First-principles data

| Crystal | Symmetry | Method | Energy above the convex hull [meV/atom] | Crystal density [g/cm3] |
|---|---|---|---|---|
| monoclinic RbCa₂CeCl₈ | #10 | r2SCAN+U | 68 | 2.58 |